{"formula": "tin(IV) fluoride", "sg": "I4/mmm", "xc": "r²SCAN", "unit cell volume [Å³]": 130.2, "number of formula units Z": 2}